Calculated properties

At the HSE06 + spin-orbit coupling level, electrons in Zn2SiS4 (space group I-42m, No. 121) shows a maximum power factor divided by relaxation time at room temperature of 10 ×10¹⁰ W/(m K² s), a maximum power factor divided by relaxation time at 600 K of 35 ×10¹⁰ W/(m K² s) and a maximum power factor divided by relaxation time at 900 K of 62 ×10¹⁰ W/(m K² s). At the r²SCAN + spin-orbit coupling level, electrons in BaSnO2 (space group P21/c) shows a maximum power factor per unit relaxation time (PF/τ) for Seebeck magnitudes ≥ 100 μV/K at room temperature of 4.9 ×10¹⁰ W/(m K² s). According to r²SCAN + spin-orbit coupling, holes in Cu2InAlTe4 (space group I-42m) (remark: The undoped crystal's own electrons and holes change the coefficient by 10 μV/K or more up to 10¹⁸ per cm³ at 600 K and up to 10¹⁹ at 900 K, and the second set's often at heavier doping and lower temperature too. Those values, of which some even have their sign reversed, hang on the gap, and on giving electrons and holes the same relaxation time. r2SCAN usually makes a gap too narrow. HSE06 gives these bands a gap of 1.00 eV) has a maximum power factor divided by relaxation time at room temperature of 5.5 ×10¹⁰ W/(m K² s), a maximum power factor divided by relaxation time at 600 K of 20 ×10¹⁰ W/(m K² s) and a maximum power factor divided by relaxation time at 900 K of 43 ×10¹⁰ W/(m K² s). According to r²SCAN + spin-orbit coupling, electrons in BaAg2GeSe4 (space group I222) (remark: The undoped crystal's own electrons and holes change the coefficient by 10 μV/K or more up to 10¹⁸ per cm³ at 600 K and up to 10¹⁹ at 900 K, and the second set's often at heavier doping and lower temperature too. Those values hang on the gap, and on giving electrons and holes the same relaxation time. r2SCAN usually makes a gap too narrow. HSE06 gives these bands a gap of 0.93 eV) has a maximum power factor divided by relaxation time at room temperature of 6.2 ×10¹⁰ W/(m K² s), a maximum power factor divided by relaxation time at 600 K of 15 ×10¹⁰ W/(m K² s) and a maximum power factor divided by relaxation time at 900 K of 24 ×10¹⁰ W/(m K² s). At the r²SCAN + spin-orbit coupling level, holes in barium strontium bismuth oxide (BaSr3Bi2O) (space group I4mm, No. 107) (remark: The undoped crystal's own electrons and holes change the coefficient by 10 μV/K or more up to 10¹⁹ per cm³ at 900 K, and the second set's often at heavier doping and lower temperature too. Those values hang on the gap, and on giving electrons and holes the same relaxation time. r2SCAN usually makes a gap too narrow. HSE06 gives these bands a gap of 0.68 eV) shows a maximum power factor divided by relaxation time at room temperature of 4.7 ×10¹⁰ W/(m K² s), a maximum power factor divided by relaxation time at 600 K of 9.3 ×10¹⁰ W/(m K² s) and a maximum power factor divided by relaxation time at 900 K of 14 ×10¹⁰ W/(m K² s). According to r²SCAN + spin-orbit coupling, electrons in wurtzite CuI (space group P63mc) has a maximum power factor divided by relaxation time at room temperature of 1.7 ×10¹⁰ W/(m K² s), a maximum power factor divided by relaxation time at 600 K of 4.7 ×10¹⁰ W/(m K² s) and a maximum power factor divided by relaxation time at 900 K of 8.5 ×10¹⁰ W/(m K² s). According to HSE06 + spin-orbit coupling, holes in CaTa2O11P2 (space group C2/c, No. 15) has a maximum power factor divided by relaxation time at room temperature of 5.0 ×10¹⁰ W/(m K² s), a maximum power factor divided by relaxation time at 600 K of 7.2 ×10¹⁰ W/(m K² s) and a maximum power factor divided by relaxation time at 900 K of 9.9 ×10¹⁰ W/(m K² s). At the r²SCAN + spin-orbit coupling level, holes in magnesium tantalum nitride (Mg2TaN3) (space group C2/m, No. 12) shows a maximum power factor per unit relaxation time (PF/τ) for Seebeck magnitudes ≥ 100 μV/K at room temperature of 12 ×10¹⁰ W/(m K² s). According to r²SCAN + spin-orbit coupling, holes in BiPtSbO6 (space group P-31c) has a maximum power factor divided by relaxation time at room temperature of 15 ×10¹⁰ W/(m K² s), a maximum power factor divided by relaxation time at 600 K of 21 ×10¹⁰ W/(m K² s) and a maximum power factor divided by relaxation time at 900 K of 24 ×10¹⁰ W/(m K² s). At the HSE06 + spin-orbit coupling level, electrons in tin selenide (SnSe3) (space group P2_1/m, No. 11) shows a maximum power factor divided by relaxation time at room temperature of 5.2 ×10¹⁰ W/(m K² s), a maximum power factor divided by relaxation time at 600 K of 14 ×10¹⁰ W/(m K² s) and a maximum power factor divided by relaxation time at 900 K of 14 ×10¹⁰ W/(m K² s). According to HSE06 + spin-orbit coupling, electrons in ZnIn2TeSe3 (space group P1) has a maximum power factor per unit relaxation time (PF/τ) for Seebeck magnitudes ≥ 100 μV/K at 600 K of 4.2 ×10¹⁰ W/(m K² s) and a maximum power factor per unit relaxation time (PF/τ) for Seebeck magnitudes ≥ 100 μV/K at 900 K of 8.5 ×10¹⁰ W/(m K² s). According to r²SCAN + spin-orbit coupling, holes in silver tin arsenide (AgSn2As3) (space group Cc, No. 9) (remark: The undoped crystal's own electrons and holes change the coefficient by 10 μV/K or more up to 10¹⁹ per cm³ at 300 K, up to 10²⁰ at 600 K and up to 10²⁰ at 900 K, and the second set's often at heavier doping and lower temperature too. Those values, of which some even have their sign reversed, hang on the overlap, and on giving electrons and holes the same relaxation time. r2SCAN can close a real gap. HSE06 gives these bands a gap of 0.04 eV) has a maximum power factor divided by relaxation time at room temperature of 5.3 ×10¹⁰ W/(m K² s), a maximum power factor divided by relaxation time at 600 K of 15 ×10¹⁰ W/(m K² s) and a maximum power factor divided by relaxation time at 900 K of 24 ×10¹⁰ W/(m K² s). According to r²SCAN + spin-orbit coupling, holes in t-sodium thiophosphate has a maximum power factor divided by relaxation time at room temperature of 14 ×10¹⁰ W/(m K² s), a maximum power factor divided by relaxation time at 600 K of 36 ×10¹⁰ W/(m K² s) and a maximum power factor divided by relaxation time at 900 K of 47 ×10¹⁰ W/(m K² s). At the r²SCAN + spin-orbit coupling level, holes in SnWO4 (space group Pnna) (remark: The undoped crystal's own electrons and holes change the coefficient by 10 μV/K or more up to 10¹⁸ per cm³ at 900 K, and the second set's often at heavier doping and lower temperature too. Those values hang on the gap, and on giving electrons and holes the same relaxation time. r2SCAN usually makes a gap too narrow. HSE06 gives these bands a gap of 2.05 eV) shows a maximum power factor divided by relaxation time at room temperature of 16 ×10¹⁰ W/(m K² s), a maximum power factor divided by relaxation time at 600 K of 32 ×10¹⁰ W/(m K² s) and a maximum power factor divided by relaxation time at 900 K of 39 ×10¹⁰ W/(m K² s). According to r²SCAN + spin-orbit coupling, electrons in ordered Ba1.5Ca0.5GeO3 (space group P-3m1, No. 164) has a maximum power factor divided by relaxation time at room temperature of 19 ×10¹⁰ W/(m K² s), a maximum power factor divided by relaxation time at 600 K of 46 ×10¹⁰ W/(m K² s) and a maximum power factor divided by relaxation time at 900 K of 67 ×10¹⁰ W/(m K² s). At the r²SCAN + spin-orbit coupling level, holes in ordered Mg0.5Cd0.5GeAs2 (space group I-4, No. 82) (remark: The undoped crystal's own electrons and holes change the coefficient by 10 μV/K or more up to 10¹⁸ per cm³ at 900 K, and the second set's often at heavier doping and lower temperature too. Those values hang on the gap, and on giving electrons and holes the same relaxation time. r2SCAN usually makes a gap too narrow. HSE06 gives these bands a gap of 1.10 eV) shows a maximum power factor divided by relaxation time at room temperature of 8.4 ×10¹⁰ W/(m K² s), a maximum power factor divided by relaxation time at 600 K of 29 ×10¹⁰ W/(m K² s) and a maximum power factor divided by relaxation time at 900 K of 51 ×10¹⁰ W/(m K² s).